First-principles data

| compound | space group | method | result |
|---|---|---|---|
| Pt5Ag | P4/mmm | r²SCAN | volume of the conventional unit cell 93.47 Å³; number of atoms in the cell 6; volume per atom 15.58 Å³ |
| SeBr2 | Pbcn | r²SCAN+rVV10 | cell volume V (Z = 4) 352.4 Å³ |